We ran r2SCAN on rhombohedral HfN₄Zn₄ [R3̄m] and found that its net magnetization is 0.00 μB/atom.
When monoclinic Cr₅CsS₈ [C2/m] is calculated with r2SCAN, the net magnetization is 0.00 μB/atom.
When YCoGa [P-62m] is calculated with r2SCAN, the net magnetization is 0.00 μB/atom.
When tetragonal Ta₅TiW₄ [P4/mmm] is calculated with r2SCAN, the net magnetization is 0.00 μB/atom.
We ran r2SCAN+U on monoclinic F₄MnRb [P2₁/c] and found that its net magnetization is 0.67 μB/atom.
When cubic CrRh₂S₄ [Fd3̄m] is calculated with vdW-DF2, the net magnetization is 0.00 μB/atom.
We ran r2SCAN on monoclinic FeINa₂O₆ [P2₁/c] and found that its net magnetization is 0.00 μB/atom.
When tetragonal B₂Ir₈Zn₇ [I4/mmm] is calculated with r2SCAN, the net magnetization is 0.00 μB/atom.
We ran r2SCAN on BaSrAg2O4 [P4/mmm] and found that its net magnetization is 0.00 μB/atom.
When Ti5AlPb2 [I4/mcm] is calculated with r2SCAN, the net magnetization is 0.00 μB/atom.
When BiScO4 [Cmmm] is calculated with r2SCAN, the net magnetization is 0.00 μB/atom.
We ran PBEsol on quadruple perovskite Cu₃LaO₁₂Ru₄ (remark: the magnetic order is undecided) and found that its net magnetization is 0.08 μB/atom.
When Fe4Ir3Al [P21/m] is calculated with r2SCAN, the net magnetization is 1.75 μB/atom.
When Li4CuCo5O12 [C2/m] is calculated with r2SCAN+U, the net magnetization is 0.00 μB/atom.
When orthorhombic Na₂O₇Pu₂Rb [Cmcm] is calculated with r2SCAN, the net magnetization is 0.42 μB/atom.
When triclinic Co₄LaSb₉Sn₃ [P1] is calculated with r2SCAN+rVV10, the net magnetization is 0.00 μB/atom.